Computed values

At the PET-OMAD-S (machine-learned potential) level, Zn₂SnPbAs₂Sb₂ [Ama2, orthorhombic] shows an aggregate shear-wave velocity V_S of 1.796 km/s and a Debye temperature from elastic constants of 196.0 K.
According to r2SCAN, Cs₂NaLiTeSe [I2₁2₁2₁, orthorhombic] has an aggregate shear-wave velocity V_S of 1.467 km/s and a Debye temperature from elastic constants of 148.7 K.
According to r2SCAN, ordered CdSe₀.₅Te₀.₅ [P3m1, trigonal] has an aggregate shear-wave velocity V_S of 1.588 km/s and a Debye temperature from elastic constants of 167.6 K.
At the r2SCAN level, LaCuSnS₃ [P2₁/m, monoclinic] (remark: doubtful: it relaxed to a cell whose proportions differ from the given one's by over 8%) shows an aggregate shear-wave velocity V_S of 1.873 km/s and a Debye temperature from elastic constants of 213.7 K.
According to PET-OMAD-S (machine-learned potential), Sc₃RuRh₂ [P3̄m1, trigonal] has an aggregate shear-wave velocity V_S of 2.911 km/s and a Debye temperature from elastic constants of 384.2 K.
At the PBEsol level, Ca₂In₄S₅O₃ [Cm, monoclinic] shows an aggregate shear-wave velocity V_S of 2.578 km/s and a Debye temperature from elastic constants of 321.4 K.
At the PBEsol level, In₃Ga₃AlP₇ [R3m, rhombohedral] shows an aggregate shear-wave velocity V_S of 3.100 km/s and a Debye temperature from elastic constants of 364.6 K.
According to MACE-MPA-0 (machine-learned potential), Mo₂RuNiSi₂ [Ima2, orthorhombic] has an aggregate shear-wave velocity V_S of 2.859 km/s and a Debye temperature from elastic constants of 384.1 K.